Simulation summary

According to r2SCAN, sodium bismuth titanate (NaBiTi2O6) (I4mm) has a unit cell volume of 252.6 Å³ and a number of atoms in the cell of 20.

According to PBEsol, ordered Sc0.5Al0.5N (P4/mmm) has a unit cell volume of 39.66 Å³ and a number of atoms in the cell of 4.

At the PW91 level, Sc2S2Se (I-4m2) shows a unit cell volume (Z = 2) of 243.6 Å³.

At the r2SCAN level, Sr2Zn2SiN4 (P21/c) shows a unit-cell volume of 541.1 Å³, a number of formula units Z of 4 and a volume per atom of 15.03 Å³.

At the r2SCAN level, Tb2Ti2O5S2 (I4/mmm) shows a cell volume of 327.6 Å³, a number of atoms in the cell of 22 and a volume per atom of 14.89 Å³.

According to PBEsol, Cs4SiGeS6 (Cm) has a conventional cell volume of 788.3 Å³ and a number of atoms in the cell of 24.

At the r2SCAN+D3(BJ) level, Hg2MoWO8 (C2) shows a conventional cell volume of 324.2 Å³ and a number of atoms in the cell of 24.

At the PET-OMAD-S (machine-learned potential) level, germanium dioxide (GeO2) (C2/c) shows a unit cell volume (Z = 8) of 380.4 Å³.

At the r2SCAN+rVV10 level, Ir2GaGe (Pmn21) shows a volume of the unit cell of 123.8 Å³ and a number of atoms in the cell of 8.

According to r2SCAN+rVV10, MnSb2Se5 (P1) has a conventional cell volume of 828.2 Å³, a number of atoms in the cell of 32 and a volume per atom of 25.88 Å³.

According to PET-OMAD-S (machine-learned potential), Pt2InAs (Pmn2_1) has a volume of the conventional unit cell of 141.9 Å³ and a number of atoms in the cell of 8.

At the PBE level, Ca2PbZrO6 (Fm-3m) shows a conventional cell volume (Z = 4) of 585.9 Å³ and a volume per atom of 14.65 Å³.

At the HSE12s+SOC level, BaPtZnIn (R3m) shows a unit-cell volume (hexagonal axes, 12 atoms) of 323.4 Å³ and a volume per atom of 26.95 Å³.

According to r2SCAN, SnGe2Si7 (P1) has a volume of the unit cell of 218.8 Å³ and a number of formula units Z of 1.

According to r2SCAN, Bi24O37 (P1) has a unit-cell volume (Z = 1) of 1046 Å³ and a volume per atom of 17.14 Å³.

According to rev-vdW-DF2, HfTiSe2Te2 (P-3m1) has a cell volume V of 151.4 Å³ and a number of formula units Z of 1.